DFT results

| crystal | theory | remark | Cahill–Pohl κ<sub>min</sub> at 300 K [W m⁻¹ K⁻¹] | κ<sub>min</sub> (Cahill-Pohl, high-T limit) [W m⁻¹ K⁻¹] | longitudinal sound velocity [km s⁻¹] | transverse sound velocity [km s⁻¹] |
|---|---|---|---|---|---|---|
| amorphous Si<sub>0.94</sub>Zr<sub>0.06</sub>O<sub>1.263</sub>N<sub>0.491</sub> | r2SCAN+rVV10 | a learned potential made the glass | 1.2 | 1.5 | 6.90 | 4.04 |